compound	space group	method	result
NbCo2Cu	Fm-3m	mBEEF	cell volume (Z = 4) 192.4 Å³
MnCr3Ga4	P4/mmm	PET-OMat-S (machine-learned potential)	cell volume 112.7 Å³; number of atoms in the cell 8
monoclinic Al5TaTi4	P2/m	PET-OMat-S (machine-learned potential)	cell volume (Z = 1) 163.3 Å³
tetragonal B2Ru5SiTa2	P4/mbm	r2SCAN	cell volume (Z = 2) 249.4 Å³
cubic CmPt	Pm-3m	r2SCAN	cell volume (2 atoms) 44.40 Å³
rhombohedral Cl2HK	R-3m	r2SCAN	cell volume (hexagonal axes) 368.8 Å³; number of formula units Z 3; volume per atom 30.73 Å³
CsKAu2Cl6	Cm	HSEsol	cell volume 604.8 Å³; number of formula units Z 2
monoclinic MgO4Zn3	Cm	rigid-ion Morse (force field)	cell volume 187.8 Å³; number of atoms in the cell 16; volume per atom 11.73 Å³
cubic perovskite F3RbZn	-	PBEsol	cell volume (5 atoms) 69.13 Å³
monoclinic BeHg3Mg2Se3Te3	Cm	r2SCAN	cell volume (Z = 2) 697.4 Å³
rhombohedral H6LuRh	R-3m	r2SCAN	cell volume (hexagonal axes) 188.8 Å³; number of formula units Z 3
cubic CaNaPbTl	F-43m	r2SCAN	cell volume 453.4 Å³; number of formula units Z 4; volume per atom 28.34 Å³
orthorhombic Mo15Ti	Cmmm	r2SCAN	cell volume (Z = 2) 499.8 Å³
triclinic AgCuGa2S2Se2	P1	MACE-MPA-0 (machine-learned potential)	cell volume 179.1 Å³; number of atoms in the cell 8; volume per atom 22.39 Å³
orthorhombic Ni4Pt4Ru4TaTi3	Immm	MACE-MPA-0 (machine-learned potential)	cell volume 447.7 Å³; number of atoms in the cell 32
tetragonal F2Ga2MoO8W	P-4m2	r2SCAN+D3(BJ)	cell volume (14 atoms) 181.3 Å³